Computed values

compound, space group, functional, result
SrW₄O₁₂, #229, r2SCAN+rVV10, free path beyond which half of the heat is carried at 300 K by the Boltzmann equation in r2SCAN 30.5 nm; share of the heat-carrying phonons' scattering that is by four-phonon collisions at 300 K by the Boltzmann equation in r2SCAN 7.8 %
LuMn₂O₅, #55, r²SCAN, free path beyond which half of the heat is carried at 300 K by the Boltzmann equation in r2SCAN 74.5 nm; share of the heat-carrying phonons' scattering that is by four-phonon collisions at 300 K by the Boltzmann equation in r2SCAN 4.2 %
Nb₃GaN, #63, r²SCAN, free path beyond which half of the heat is carried at 300 K by the Boltzmann equation in r2SCAN 35.4 nm; share of the heat-carrying phonons' scattering that is by four-phonon collisions at 300 K by the Boltzmann equation in r2SCAN 5.8 %; rise in the lattice thermal conductivity in r2SCAN at 300 K with one isotope of each element 1.02 %
Sr2Fe3O3Se2, Pbam, r²SCAN, free path beyond which half of the heat is carried at 300 K by the Boltzmann equation in r2SCAN 8.7 nm; share of the heat-carrying phonons' scattering that is by four-phonon collisions at 300 K by the Boltzmann equation in r2SCAN 16.7 %
Y2FeSbO7, Imma, r²SCAN, free path beyond which half of the heat is carried at 300 K by the Boltzmann equation in r2SCAN 12.5 nm; share of the heat-carrying phonons' scattering that is by four-phonon collisions at 300 K by the Boltzmann equation in r2SCAN 15.8 %
Sc4In2O, I4/mmm, r²SCAN, free path beyond which half of the heat is carried at 300 K by the Boltzmann equation in r2SCAN 44.5 nm; share of the heat-carrying phonons' scattering that is by four-phonon collisions at 300 K by the Boltzmann equation in r2SCAN 8.9 %